DFT results

Compound & Symmetry & Method & Result \\
\hline
Mo2 Nb1 V2 & R-3m, rhombohedral & r²SCAN & niobium 4d occupation number per atom 4.3; centroid of the occupied Nb 4d PDOS (E$_F$ = 0) -2.27 eV; vanadium 3d occupation number per atom 3.8; centroid of the occupied V 3d PDOS (E$_F$ = 0) -1.44 eV; molybdenum 4d occupation number per atom 5.4; centroid of the occupied Mo 4d PDOS (E$_F$ = 0) -2.17 eV \\
Cu1 Fe2 Ti3 & P4/mmm, tetragonal & r²SCAN & titanium 3d occupation number per atom 2.9; centroid of the occupied Ti 3d PDOS (E$_F$ = 0) -1.97 eV; iron 3d occupation number per atom 6.9; centroid of the occupied Fe 3d PDOS (E$_F$ = 0) -1.96 eV; copper 3d occupation number per atom 9.6; centroid of the occupied Cu 3d PDOS (E$_F$ = 0) -3.50 eV \\
H1 Li1 Mn1 O7 P2 & P-1, triclinic & r²SCAN+U & oxygen 2p occupation number per atom 5.1; normalized first moment of the occupied O 2p projected density of states about the VBM -4.42 eV \\
Co1 O6 Rh1 Y2 & P2$_1$/c, monoclinic & r²SCAN+U & yttrium 4d occupation number per atom 1.2; normalized first moment of the occupied Y 4d projected density of states about the VBM -4.08 eV; cobalt 3d occupation number per atom 7.2; normalized first moment of the occupied Co 3d projected density of states about the VBM -2.90 eV; rhodium 4d occupation number per atom 7.3; normalized first moment of the occupied Rh 4d projected density of states about the VBM -2.51 eV \\
As1 O1 Ru1 Y1 & P4/nmm, tetragonal & r²SCAN & arsenic 4p occupation number per atom 3.5; centroid of the occupied As 4p PDOS (E$_F$ = 0) -4.05 eV; oxygen 2p occupation number per atom 4.9; centroid of the occupied O 2p PDOS (E$_F$ = 0) -4.51 eV \\
grossite CaAl$_4$O$_7$ & - & r²SCAN & aluminum 3p occupation number per atom 0.7; normalized first moment of the occupied Al 3p projected density of states about the VBM -3.49 eV; oxygen 2p occupation number per atom 5.3; normalized first moment of the occupied O 2p projected density of states about the VBM -2.48 eV \\
Ag1 Ba1 Ga2 Zn1 & I-4m2, tetragonal & r²SCAN & barium 5p occupation number per atom 6.0; centroid of the occupied Ba 5p PDOS (E$_F$ = 0) -13.45 eV; silver 4d occupation number per atom 9.8; centroid of the occupied Ag 4d PDOS (E$_F$ = 0) -5.09 eV; zinc 3d occupation number per atom 10; centroid of the occupied Zn 3d PDOS (E$_F$ = 0) -7.30 eV \\
B2 Fe2 N3 Sc3 & I4/mmm, tetragonal & r²SCAN & nitrogen 2p occupation number per atom 4.2; centroid of the occupied N 2p PDOS (E$_F$ = 0) -4.43 eV \\